r2SCAN+rVV10 gives a self-trapped hole (STH) in Sr3Si2As4 (C2/c) (remark: no self-trapped carrier was found) a trapping energy of 0.00 eV.
r²SCAN gives a self-trapped hole in NaSn2(PO4)3 (R-3c) a trapping energy of 0.67 eV, a level energy relative to the VBM (E − E_VBM) of 1.98 eV and a strain energy of the distorted lattice of 1.31 eV.
r²SCAN gives a self-localized electron in YAg2GaS4 (P1) (remark: no self-trapped carrier was found) a trapping energy of 0.00 eV.
r2SCAN+rVV10 gives a self-trapped hole (STH) in Ba3As14 (P2_1/c) (remark: no self-trapped carrier was found) a trapping energy of 0.00 eV.
r²SCAN gives a self-trapped hole (STH) in Ag5(PO4)Se (P4/nmm) (remark: no self-trapped carrier was found) a trapping energy of 0.00 eV.
r²SCAN gives a self-trapped hole (STH) in calcium scandate (Cmcm) a trapping energy of 0.48 eV, a level energy relative to the VBM (E − E_VBM) of 1.63 eV, a strain energy of the distorted lattice of 1.15 eV and a hopping energy barrier E_hop of 0.09 eV.
r²SCAN gives a self-localized electron in CsY(SeO4)2 (P-3m1) (remark: The perfect crystal gains by a distortion that a defect or a carrier set off in another calculation, so it is probably unstable at 0 K, and these numbers are for the undistorted form) a trapping energy of 1.61 eV, a level position below the CBM of 4.16 eV, a strain energy of the distorted lattice of 2.55 eV and a hopping energy barrier E_hop of 1.04 eV.
r2SCAN+rVV10 gives a self-trapped electron in P2N6H10S (P21/c) a trapping energy of 1.17 eV, a level position below the CBM of 3.63 eV and a strain energy of the distorted lattice of 2.43 eV.
r²SCAN gives a self-trapped hole (STH) in ordered Sn0.5Ge0.5O2 (Cmmm) a trapping energy of 0.30 eV, a level energy relative to the VBM (E − E_VBM) of 1.44 eV, a strain energy of the distorted lattice of 1.14 eV and a hopping energy barrier E_hop of 0.25 eV.
r2SCAN+rVV10 predicts that a self-localized electron in Li2In2SiSe6 (Cc) (remark: no self-trapped carrier was found) has a trapping energy of 0.00 eV.
r²SCAN gives a self-localized electron in Bi12TiO20 (I23) (remark: no self-trapped carrier was found) a trapping energy of 0.00 eV.
r2SCAN+rVV10 gives a self-localized electron in BaPdTe (I4_1md) (remark: no self-trapped carrier was found) a trapping energy of 0.00 eV.
r2SCAN+rVV10 predicts that a self-localized electron in bismuth selenide (C2/m) (remark: no self-trapped carrier was found) has a trapping energy of 0.00 eV.
r²SCAN gives a self-trapped electron in CeHf3O8 (P-1) a trapping energy of 0.67 eV, a level position below the CBM of 1.31 eV, a strain energy of the distorted lattice of 0.64 eV and a hopping energy barrier E_hop of 0.21 eV.
r²SCAN gives a self-trapped hole (STH) in barium orthogermanate (P2_1/c) a trapping energy of 0.92 eV, a level energy relative to the VBM (E − E_VBM) of 2.40 eV and a strain energy of the distorted lattice of 1.48 eV.
r2SCAN+rVV10 predicts that a self-trapped hole (STH) in C10H8CdN6S2 (Cmce) has a trapping energy of 0.56 eV, a level energy relative to the VBM (E − E_VBM) of 1.42 eV and a strain energy of the distorted lattice of 0.86 eV.
r²SCAN predicts that a self-trapped hole (STH) in strontium gallium tantalate (I4/m) has a trapping energy of 0.38 eV, a level energy relative to the VBM (E − E_VBM) of 1.46 eV, a strain energy of the distorted lattice of 1.08 eV and a hopping energy barrier E_hop of 0.21 eV.
r²SCAN gives a self-localized electron in β-silicon triboride (remark: no self-trapped carrier was found) a trapping energy of 0.00 eV.
r²SCAN gives a self-localized electron in La2Pd2O5 (P4_2/m) a trapping energy of 0.07 eV, a level position below the CBM of 0.68 eV, a strain energy of the distorted lattice of 0.61 eV and a hopping energy barrier E_hop of 0.07 eV.
r2SCAN+rVV10 predicts that a self-trapped hole (STH) in RbTi2Br9 (P2/c) has a trapping energy of 0.25 eV, a level energy relative to the VBM (E − E_VBM) of 1.32 eV and a strain energy of the distorted lattice of 1.07 eV.
r²SCAN predicts that a self-localized electron in Na2Ga2GeO6 (C2/m) (remark: no self-trapped carrier was found) has a trapping energy of 0.00 eV.
r2SCAN+rVV10 predicts that a self-localized electron in ordered Hg0.5Zn0.5Se (Pna2_1) (remark: no self-trapped carrier was found) has a trapping energy of 0.00 eV.
r²SCAN gives a self-localized electron in barium calcium tungstate (I4/m) a trapping energy of 0.20 eV, a level position below the CBM of 1.04 eV and a strain energy of the distorted lattice of 0.84 eV.
r²SCAN gives a self-trapped hole (STH) in Ba5Pt2O9 (P321) a trapping energy of 0.39 eV, a level energy relative to the VBM (E − E_VBM) of 1.02 eV and a strain energy of the distorted lattice of 0.63 eV.